Simulation summary

LDA predicts that Y2H2ClI3 in P3m1 has a lowest q = 0 optical phonon frequency ν_opt (minus sign if imaginary) of 18.01 cm^-1. GGA-PBEsol gives SnIrTe4 in C2/m (+1.5% [001] uniaxial strain) a lowest q = 0 optical phonon frequency ν_opt (minus sign if imaginary) of 56.62 cm^-1. r²SCAN gives FeTa3 in P4/mmm a lowest q = 0 optical phonon frequency ν_opt (minus sign if imaginary) of 109.0 cm^-1. SevenNet-l3i5 (machine-learned potential) gives NiPd2V in P4/mmm a lowest q = 0 optical phonon frequency ν_opt (minus sign if imaginary) of 76.87 cm^-1. GGA-PBEsol predicts that BaH2TeO2F4 in Pmn21 has a lowest q = 0 optical phonon frequency ν_opt (minus sign if imaginary) of 57.25 cm^-1. GGA-PBEsol gives Zn2Mg2S3Te in R3m (-0.75% (0001) biaxial strain) a lowest q = 0 optical phonon frequency ν_opt (minus sign if imaginary) of 26.93 cm^-1. PET-OMat-S (machine-learned potential) gives Co6TiZr2Sc3 in Cmmm a lowest q = 0 optical phonon frequency ν_opt (minus sign if imaginary) of 102.3 cm^-1. GGA-PBEsol predicts that TiMgF6 in R-3 (remark: doubtful: this method may have relaxed the cell to another structure than the given one) has a lowest q = 0 optical phonon frequency ν_opt (minus sign if imaginary) of 14.27 cm^-1. GGA-PBEsol gives AlCuTi in Immm a lowest q = 0 optical phonon frequency ν_opt (minus sign if imaginary) of -30.85 cm^-1. r²SCAN gives A15 IrTi3 (+3.6% (001) biaxial strain) a lowest q = 0 optical phonon frequency ν_opt (minus sign if imaginary) of 108.1 cm^-1. PET-MAD-S 1.6 (machine-learned potential) predicts that Ba3BN3 in P4/mmm has a lowest q = 0 optical phonon frequency ν_opt (minus sign if imaginary) of -51.72 cm^-1. GGA-PBEsol predicts that TaNbMo2 in P4/mmm has a lowest q = 0 optical phonon frequency ν_opt (minus sign if imaginary) of 119.2 cm^-1, a basal-plane ρe-ph at 300 K of 4.368 micro-ohm cm, an e-ph resistivity at 300 K (I ∥ c) of 4.515 micro-ohm cm, an e-ph coupling constant of 0.266 and an electronic mean free path at T = 300 K of 16.01 nm. GGA-PBEsol predicts that BaSr2La in P4/mmm has a lowest q = 0 optical phonon frequency ν_opt (minus sign if imaginary) of 32.38 cm^-1. SevenNet-l3i5 (machine-learned potential) predicts that AlAsO4 in Cmcm has a lowest q = 0 optical phonon frequency ν_opt (minus sign if imaginary) of 157.3 cm^-1. r²SCAN predicts that ErNaSe2 in R-3m has a lowest q = 0 optical phonon frequency ν_opt (minus sign if imaginary) of 110.4 cm^-1. HSE06 predicts that AlHgAgTe3 in Cm has a lowest q = 0 optical phonon frequency ν_opt (minus sign if imaginary) of 26.72 cm^-1.